According to r2SCAN meta-GGA, Mn2As [P4/nmm, #129] has a Mn 3d orbital occupancy per atom of 5.6, an occupied Mn 3d band center relative to the Fermi level of -3.21 eV, an As 4s orbital occupancy per atom of 1.7, an occupied As 4s band center relative to the Fermi level of -12.25 eV, an As 4p orbital occupancy per atom of 4.3 and an occupied As 4p band center relative to the Fermi level of -4.35 eV.
At the r2SCAN meta-GGA level, Y3RhIr2 [Cmmm, #65] shows a vl of 4.03 km s⁻¹.
At the r²SCAN with spin–orbit coupling level, n-type carriers in Cu2HfS3 [P2_1/m, #11] (remark: The undoped crystal's own electrons and holes change the coefficient by 10 μV/K or more up to 10¹⁸ per cm³ at 600 K and up to 10¹⁹ at 900 K, and the second set's often at heavier doping and lower temperature too. Those values hang on the gap, and on giving electrons and holes the same relaxation time. r2SCAN usually makes a gap too narrow) shows a Seebeck coefficient S at room temperature and doping concentration 1e+18 cm⁻³ of -613 μV K⁻¹, a Seebeck coefficient S at room temperature and doping concentration 1e+19 cm⁻³ of -415 μV K⁻¹, a Seebeck coefficient S at room temperature and doping concentration 1e+20 cm⁻³ of -223 μV K⁻¹ and a Seebeck coefficient S at room temperature and doping concentration 1e+21 cm⁻³ of -39 μV K⁻¹.
At the DFT (PBEsol) level, a neutral palladium vacancy in Ba4Pd3 [I-43d, #220] (periodic cell with 28 atoms) shows a DOS near EF (about ±0.4 eV) of 0.577 states/eV per atom.
At the DFT (PBEsol) level, YSc2Mg2 (010) [Cmcm, #63] shows a surface energy of 1.04 J/m^2.
At the r2SCAN meta-GGA level, Ni5Zn2GeB2 [P4/mbm] shows an imaginary part of the interband dielectric function at 0.5 eV of 85, an imaginary part of the interband dielectric function at 0.75 eV of 48, an imaginary part of the interband dielectric function at 1 eV of 43, an imaginary part of the interband dielectric function at 1.25 eV of 27, an imaginary part of the interband dielectric function at 1.5 eV of 19 and an imaginary part of the interband dielectric function at 2 eV of 14.
According to r2SCAN meta-GGA, Cs2H2SiP4O14 [P-1] has an electron effective mass at 4° from [1−10] of 0.50 m₀, an electron effective mass at 19° from [110] of 0.52 m₀ and an electron mass 8° off the c-axis of 0.54 m₀.
According to MACE-MPA-0 (machine-learned potential), KAuO [I4/mmm, #139] (remark: without LO-TO splitting) has a highest phonon wavenumber at q = 0 (without LO–TO splitting) of 515 cm-1.